First-principles data

Formula, Symmetry, Functional, Remark, Result
Zr2VIn3, R-3m, GGA-PBEsol, -, unit cell volume (hexagonal axes) 363.4 Å³; number of formula units Z 3
PtBe4C, P4/mmm, r2SCAN+rVV10, -, unit cell volume 52.92 Å³; number of atoms in the cell 6
NdFeO3, Pnma, r2SCAN+D4, -, unit cell volume (Z = 4) 235.8 Å³
ZrVGe, I4/mmm, r²SCAN, -, unit cell volume (12 atoms) 205.6 Å³
NaRbK2OI2, I4mm, rSCAN, -, unit cell volume (Z = 2) 481.4 Å³; volume per atom 34.39 Å³
NaSc2NbO6, P4mm, GGA-PBE, -, unit cell volume 132.2 Å³; number of formula units Z 1; volume per atom 13.22 Å³
AgInTe2, P3m1, PET-OMAD-S (machine-learned potential), -, unit cell volume (4 atoms) 133.5 Å³
CdSnSTe, R3m, r²SCAN, -, "unit cell volume (hexagonal axes, Z = 3) 317.9 Å³; volume per atom 26.50 Å³"
Sr4BiTe2Br, I4/mmm, r2SCAN+D3(BJ)-ATM, -, unit cell volume (16 atoms) 590.1 Å³
LaB2C2, P4/mbm, GGA-PBEsol, -, unit cell volume (10 atoms) 113.3 Å³; volume per atom 11.33 Å³
LaGeN2F, Cmcm, PET-OMat-S (machine-learned potential), -, unit cell volume 326.3 Å³; number of atoms in the cell 20
MnGeSi2N5, Cm, r2SCAN+rVV10, -, unit cell volume 177.3 Å³; number of atoms in the cell 18
Sb2S3, C2/m, PET-OMat-S+D3(BJ) (machine-learned potential), -, unit cell volume 478.0 Å³; number of atoms in the cell 20; volume per atom 23.90 Å³
Ag3BO3, R-3c, r²SCAN, -, unit cell volume (hexagonal axes) 1145 Å³; number of formula units Z 12; volume per atom 13.63 Å³
Rb3FeSn2O7, C2/c, PBE+U, -, unit cell volume 1138 Å³; number of formula units Z 4; volume per atom 21.89 Å³
KOsAlH6, P312, HSE06, -, unit cell volume (Z = 1) 103.9 Å³
Li2NbTaSe6, R-3, GGA-PBE, -, "unit cell volume (hexagonal axes, 30 atoms) 664.6 Å³"
Sc2AgC, R-3m, r2SCAN+SOC, -, "unit cell volume (hexagonal axes, 12 atoms) 205.1 Å³"
Be2GaVO6, P-1, r²SCAN, -, unit cell volume 175.4 Å³; number of atoms in the cell 20
SrRh2SiAs, I4mm, PET-OMAD-S (machine-learned potential), -, unit cell volume 178.0 Å³; number of atoms in the cell 10; volume per atom 17.80 Å³
Zr, Ibam, PET-MAD-S 1.6 (machine-learned potential), doubtful: it relaxed to a cell whose proportions differ from the given one's by over 8%, unit cell volume (12 atoms) 278.9 Å³
In3Ge, I4/mmm, HSE06, doubtful: it relaxed to a cell whose proportions differ from the given one's by over 8%, unit cell volume (8 atoms) 197.3 Å³
CoFeVO4, Cm, r²SCAN, -, unit cell volume 291.8 Å³; number of atoms in the cell 28; volume per atom 10.42 Å³
Sr2CaBN3, P4/mmm, HSE06, -, unit cell volume 116.4 Å³; number of formula units Z 1